DFT results

At the WC level, InKCs$_2$F$_4$ [Cm] shows a unit cell volume of 383.0 Å³ and a number of atoms in the cell of 16.
At the r²SCAN level, Ga$_6$P$_3$SbAs$_2$ [Cm] shows a volume of the conventional unit cell (Z = 2) of 537.1 Å³ and a volume per atom of 22.38 Å³.
At the r²SCAN level, KLi4Br5 [P21] shows a unit cell volume (20 atoms) of 566.4 Å³ and a volume per atom of 28.32 Å³.
According to PET-OMat-S (machine-learned potential), Zr6MnSnPb [P-6] has a cell volume V (9 atoms) of 196.8 Å³ and a volume per atom of 21.87 Å³.
At the MACE-MPA-0 (machine-learned potential) level, full-Heusler Co$_2$MnSi shows a volume of the unit cell of 176.2 Å³ and a number of atoms in the cell of 16.
According to SevenNet-l3i5 (machine-learned potential), bismuth cobaltite [R3c] has a unit-cell volume (hexagonal axes) of 379.6 Å³ and a number of formula units Z of 6.
At the rev-vdW-DF2 level, Ge$_4$SeTe$_3$ [Pm] shows a unit-cell volume of 213.5 Å³, a number of formula units Z of 1 and a volume per atom of 26.69 Å³.
At the rSCAN level, zinc-blende GaSb [F-43m] shows a unit cell volume of 230.9 Å³ and a number of atoms in the cell of 8.
According to PBE, NiGeSe [Pca2$_1$] has a volume of the unit cell (Z = 4) of 199.6 Å³.
According to r²SCAN, PtMnCuS$_4$ [Imma] has a unit cell volume (Z = 4) of 492.2 Å³.
At the PET-OMat-S (machine-learned potential) level, neptunium [Pnma] shows a volume of the unit cell (8 atoms) of 147.6 Å³ and a volume per atom of 18.46 Å³.
According to HSE06, NiRuTi$_2$P$_2$ [I$\bar{4}$2d] has a volume of the unit cell (Z = 4) of 347.1 Å³.